thortveitite (Sc2Si2O7) in C2/m (-0.5% uniaxial strain along [001]) was studied in DFT (PBEsol) (remark: without LO-TO splitting), where its highest-frequency Γ mode without LO–TO splitting equals 1131 cm⁻¹.